Calculated properties

Compound; Space group; Theory; Electron Frohlich coupling; Electron polaron binding [meV]; Electron polaron mass [m_e]; Hole Frohlich coupling; Mean longitudinal polar phonon [meV]
AlGaO8P2; C2; r2SCAN meta-GGA; 2.05; 172; 0.85; 5.53; 82